RuZnSn (I4/mmm) by r2SCAN => resistivity times mean free path along worst axis 43.2 ×10⁻¹⁶ Ω m²
FeIr2Rh9 (P4/mmm) by r2SCAN => resistivity times mean free path along worst axis 11.3 ×10⁻¹⁶ Ω m²
AuGe3La (Cmcm) by r2SCAN => resistivity times mean free path along worst axis 37.8 ×10⁻¹⁶ Ω m²
AgB4Mn3O12 (R32) by r2SCAN+U => resistivity times mean free path along worst axis 143 ×10⁻¹⁶ Ω m², spin polarisation of current 100 %
Ir2Mo (Cmcm) by r2SCAN => resistivity times mean free path along worst axis 13.8 ×10⁻¹⁶ Ω m²
Al3C3Nb4Ti2 (C2/c) by r2SCAN => resistivity times mean free path along worst axis 34.7 ×10⁻¹⁶ Ω m²
AsNi6Sn (P4/mmm) by r2SCAN => resistivity times mean free path along worst axis 22.8 ×10⁻¹⁶ Ω m²
Ag2F6In (P42/mnm) by r2SCAN => resistivity times mean free path along worst axis 671 ×10⁻¹⁶ Ω m², spin polarisation of current -100 %